Crystal & Symmetry & Method & Enthalpy of formation [eV per atom] \\
\hline
GaAg3Ba2Ge4 & P-4m2, #115 & r²SCAN & -0.34 \\